Within DFT-r2SCAN, orthorhombic Lu2PtSi (lutetium platinum silicide) [Amm2, no. 38] is found to have a Vzz(Si) of 0.84 ×10²¹ V/m².
tetragonal intermetallic La2In8Ga [P4/mmm, no. 123] was studied in DFT-r2SCAN, where its Vzz(La) equals 1.02 ×10²¹ V/m², its ηQ(La) equals 0.00, its magnitude of CQ(La) equals 5.10 MHz, its max. NQR freq. (La) equals 1.09 MHz and its Vzz(Ga) equals 0.03 ×10²¹ V/m².
monoclinic KAgBaCl4 (potassium silver barium chloride) [P21/m, no. 11] was studied in r²SCAN+rVV10, where its Vzz(K) equals 0.84 ×10²¹ V/m², its ηQ(K) equals 0.38, its magnitude of CQ(K) equals 1.23 MHz, its max. NQR freq. (K) equals 0.627 MHz, its Vzz(Ag) equals -5.96 ×10²¹ V/m² and its ηQ(Ag) equals 0.35.
rhombohedral intermetallic Y2Cu5Zn12 [R-3m, no. 166] was studied in DFT-r2SCAN, where its Vzz(Y) equals -0.27 ×10²¹ V/m² and its ηQ(Y) equals 0.00.
Within DFT-r2SCAN, YMgGaS4 [Imma] is found to have a Vzz(Ga) of -2.17 ×10²¹ V/m², a ηQ(Ga) of 0.75, a magnitude of CQ(Ga) of 8.96 MHz and a max. NQR freq. (Ga) of 4.89 MHz.
rhombohedral Na4Tl3CoO8 (sodium thallium cobalt oxide) [R-3m, no. 166] was studied in DFT-r2SCAN, where its Vzz(Tl) equals 17.0 ×10²¹ V/m², its ηQ(Tl) equals 0.39, its Vzz(Co) equals -0.72 ×10²¹ V/m², its ηQ(Co) equals 0.00, its magnitude of CQ(Co) equals 7.36 MHz and its max. NQR freq. (Co) equals 1.58 MHz.
Cs3Ac3PuO8 [R-3m] was studied in r²SCAN+U, where its Vzz(Cs) equals -17.0 ×10²¹ V/m², its ηQ(Cs) equals 0.02, its magnitude of CQ(Cs) equals 1.41 MHz, its max. NQR freq. (Cs) equals 0.302 MHz, its Vzz(Ac) equals 58.6 ×10²¹ V/m² and its ηQ(Ac) equals 0.32.
orthorhombic PtSiAs [Pbca, no. 61] was studied in DFT-r2SCAN, where its Vzz(Si) equals 5.45 ×10²¹ V/m², its ηQ(Si) equals 0.93, its Vzz(As) equals -7.54 ×10²¹ V/m², its ηQ(As) equals 0.86, its magnitude of CQ(As) equals 56.7 MHz and its max. NQR freq. (As) equals 31.6 MHz.
Within DFT-r2SCAN, tetragonal Ti2NiPdCu2Ga2 [P-4m2, no. 115] is found to have a Vzz(Ti) of 0.49 ×10²¹ V/m², a ηQ(Ti) of 0.71, a magnitude of CQ(Ti) of 2.92 MHz, a max. NQR freq. (Ti) of 0.593 MHz, a Vzz(Ni) of 0.35 ×10²¹ V/m² and a ηQ(Ni) of 0.00.
orthorhombic SbSe2 [Cmcm, no. 63] was studied in r²SCAN+rVV10, where its Vzz(Sb) equals -2.99 ×10²¹ V/m², its ηQ(Sb) equals 0.85, its magnitude of CQ(Sb) equals 39.3 MHz and its max. NQR freq. (Sb) equals 10.7 MHz.
Within DFT-r2SCAN, La2Au4Ge3Bi [P-4m2] is found to have a Vzz(La) of 3.65 ×10²¹ V/m², a ηQ(La) of 0.29, a magnitude of CQ(La) of 18.2 MHz, a max. NQR freq. (La) of 3.87 MHz, a Vzz(Bi) of -35.4 ×10²¹ V/m² and a ηQ(Bi) of 0.00.
Within DFT-r2SCAN, tetragonal Ba3ZrNb5O12 (barium zirconium niobium oxide) [P4/nmm, no. 129] is found to have a Vzz(Zr) of -5.34 ×10²¹ V/m², a ηQ(Zr) of 0.00, a magnitude of CQ(Zr) of 22.7 MHz and a max. NQR freq. (Zr) of 6.82 MHz.
orthorhombic Nb2PSe10 [P21212, no. 18] was studied in r²SCAN+rVV10, where its Vzz(P) equals 1.85 ×10²¹ V/m² and its ηQ(P) equals 0.80.
Within DFT-r2SCAN, LaScPd [P4/nmm] is found to have a Vzz(La) of 3.12 ×10²¹ V/m², a ηQ(La) of 0.00, a magnitude of CQ(La) of 15.5 MHz, a max. NQR freq. (La) of 3.33 MHz, a Vzz(Sc) of 2.04 ×10²¹ V/m² and a ηQ(Sc) of 0.00.
cubic BaFeO3 [Pm-3m, no. 221] was studied in r²SCAN+U, where its Vzz(Ba) equals 0.00 ×10²¹ V/m², its Vzz(Fe) equals 0.00 ×10²¹ V/m², its Vzz(O) equals 13.6 ×10²¹ V/m², its ηQ(O) equals 0.00, its magnitude of CQ(O) equals 8.45 MHz and its max. NQR freq. (O) equals 2.53 MHz.
Within r²SCAN+U, triclinic MgFeV(P2O7)2 [P1, no. 1] is found to have a Vzz(Mg) of -1.84 ×10²¹ V/m², a ηQ(Mg) of 0.83, a magnitude of CQ(Mg) of 8.87 MHz, a max. NQR freq. (Mg) of 2.41 MHz, a Vzz(Fe) of -3.31 ×10²¹ V/m² and a ηQ(Fe) of 0.58.
Within DFT-r2SCAN, orthorhombic intermetallic YMgFe [Cmcm, no. 63] is found to have a Vzz(Y) of 3.08 ×10²¹ V/m², a ηQ(Y) of 0.91, a Vzz(Mg) of -0.99 ×10²¹ V/m², a ηQ(Mg) of 0.31, a magnitude of CQ(Mg) of 4.77 MHz and a max. NQR freq. (Mg) of 1.41 MHz.
Sc2Mo [P4/nmm] was studied in DFT-r2SCAN, where its Vzz(Mo) equals 6.82 ×10²¹ V/m², its ηQ(Mo) equals 0.00, its magnitude of CQ(Mo) equals 3.63 MHz and its max. NQR freq. (Mo) equals 1.09 MHz.
Within DFT-r2SCAN, Pu2H3Cl [P-3m1] is found to have a Vzz(Cl) of 1.18 ×10²¹ V/m², a ηQ(Cl) of 0.00, a magnitude of CQ(Cl) of 2.34 MHz and a max. NQR freq. (Cl) of 1.17 MHz.
tetragonal intermetallic CrRhPt2 [P4/mmm, no. 123] was studied in DFT-r2SCAN, where its Vzz(Cr) equals 0.51 ×10²¹ V/m², its ηQ(Cr) equals 0.00, its magnitude of CQ(Cr) equals 1.86 MHz, its max. NQR freq. (Cr) equals 0.932 MHz, its Vzz(Rh) equals -1.69 ×10²¹ V/m² and its ηQ(Rh) equals 0.00.
tetragonal CaRhAs (calcium rhodium arsenide) [I41md, no. 109] was studied in DFT-r2SCAN, where its Vzz(Ca) equals 0.78 ×10²¹ V/m², its ηQ(Ca) equals 0.99, its magnitude of CQ(Ca) equals 0.772 MHz, its max. NQR freq. (Ca) equals 0.148 MHz, its Vzz(Rh) equals -5.38 ×10²¹ V/m² and its ηQ(Rh) equals 0.20.
Within DFT-r2SCAN, monoclinic CsCO2F [P21/m, no. 11] is found to have a Vzz(Cs) of 4.70 ×10²¹ V/m², a ηQ(Cs) of 0.59, a magnitude of CQ(Cs) of 0.390 MHz, a max. NQR freq. (Cs) of 0.080 MHz, a Vzz(C) of -3.79 ×10²¹ V/m² and a ηQ(C) of 0.12.
Within DFT-r2SCAN, chalcopyrite ZnSiP2 [I-42d] is found to have a Vzz(P) of -5.37 ×10²¹ V/m² and a ηQ(P) of 0.89.
GaRhTaO6 [P42nm] was studied in DFT-r2SCAN, where its Vzz(Ta) equals 11.8 ×10²¹ V/m², its ηQ(Ta) equals 0.34, its magnitude of CQ(Ta) equals 904 MHz and its max. NQR freq. (Ta) equals 191 MHz.
orthorhombic CsTlCaF6 (cesium thallium calcium fluoride) [Imma, no. 74] was studied in DFT-r2SCAN, where its Vzz(Ca) equals -3.40 ×10²¹ V/m², its ηQ(Ca) equals 0.28, its magnitude of CQ(Ca) equals 3.35 MHz and its max. NQR freq. (Ca) equals 0.712 MHz.
Within DFT-r2SCAN, monoclinic Na9GdGe4S12 [C2, no. 5] is found to have a Vzz(Gd) of -5.64 ×10²¹ V/m², a ηQ(Gd) of 0.74, a magnitude of CQ(Gd) of 173 MHz and a max. NQR freq. (Gd) of 94.2 MHz.
orthorhombic CsNiNp2S4 (cesium nickel neptunium sulfide) [Cmcm, no. 63] was studied in DFT-r2SCAN, where its Vzz(Cs) equals 6.11 ×10²¹ V/m², its ηQ(Cs) equals 0.90, its magnitude of CQ(Cs) equals 0.506 MHz, its max. NQR freq. (Cs) equals 0.099 MHz, its Vzz(Ni) equals -3.56 ×10²¹ V/m² and its ηQ(Ni) equals 0.44.
Within DFT-r2SCAN, hexagonal HfMnGe (hafnium manganese germanide) [P-62m, no. 189] is found to have a Vzz(Hf) of -5.40 ×10²¹ V/m², a ηQ(Hf) of 0.16, a magnitude of CQ(Hf) of 440 MHz, a max. NQR freq. (Hf) of 94.1 MHz, a Vzz(Mn) of 0.88 ×10²¹ V/m² and a ηQ(Mn) of 0.80.
Within DFT-r2SCAN, triclinic LiSrP3O9 [P-1, no. 2] is found to have a Vzz(Li) of -0.086 ×10²¹ V/m², a ηQ(Li) of 0.66, a magnitude of CQ(Li) of 0.083 MHz, a max. NQR freq. (Li) of 0.044 MHz, a Vzz(Sr) of 7.58 ×10²¹ V/m² and a ηQ(Sr) of 0.22.
orthorhombic Mg2Ag7InSb2 (magnesium silver indium antimonide) [Cmmm, no. 65] was studied in DFT-r2SCAN, where its Vzz(Mg) equals 0.46 ×10²¹ V/m², its ηQ(Mg) equals 0.45, its magnitude of CQ(Mg) equals 2.20 MHz, its max. NQR freq. (Mg) equals 0.637 MHz, its Vzz(In) equals -1.85 ×10²¹ V/m² and its ηQ(In) equals 0.71.
cubic Ca4Ru6O19 (calcium ruthenium oxide) [I23, no. 197] was studied in DFT-r2SCAN, where its Vzz(Ca) equals -1.98 ×10²¹ V/m², its ηQ(Ca) equals 0.05, its magnitude of CQ(Ca) equals 1.96 MHz, its max. NQR freq. (Ca) equals 0.419 MHz, its Vzz(Ru) equals -4.93 ×10²¹ V/m² and its ηQ(Ru) equals 0.20.
Within DFT-r2SCAN, tetragonal intermetallic MgFeRh4Ga2 [P4/mmm, no. 123] is found to have a Vzz(Mg) of -0.06 ×10²¹ V/m², a ηQ(Mg) of 0.00, a magnitude of CQ(Mg) of 0.286 MHz, a max. NQR freq. (Mg) of 0.086 MHz, a Vzz(Fe) of 0.78 ×10²¹ V/m² and a ηQ(Fe) of 0.00.